Calculated properties

Nb4Ru5Ir4 (I4/m) was studied in DFT-r2SCAN, where its absorptive part of the interband relative permittivity at 0.5 eV equals 119, its absorptive part of the interband relative permittivity at 0.75 eV equals 81, its absorptive part of the interband relative permittivity at 1 eV equals 68, its absorptive part of the interband relative permittivity at 1.25 eV equals 54, its absorptive part of the interband relative permittivity at 1.5 eV equals 50 and its absorptive part of the interband relative permittivity at 2 eV equals 39.